DFT results

pyrochlore Gd<sub>2</sub>Sn<sub>2</sub>O<sub>7</sub> (ion: Cu, by: interstitial, directions: 1) was studied in r2SCAN (on a learned potential's structures, which DFT didn't relax again where its forces were small, with any size correction from that potential's own relaxations), where its migration barrier for interstitial Cu along the easiest path equals 1.507 eV.